r2SCAN+DMFT at 600 K with a fixed double counting, paramagnetic predicts that Be₃Mn₅Si₇ (space group Fmm2) (double counting: fixed, bands: r2scan, kelvin: 600) has a paramagnet's gap by DMFT of 0.0 eV, a mass enhancement by DMFT of 1.36, an electronic heat capacity coefficient γ by DMFT, per formula unit of 25.0 mJ/(mol K²), a paramagnet's largest lasting local moment along one axis by DMFT of 0.31 μB and a largest instantaneous local moment along one axis by DMFT of 1.71 μB.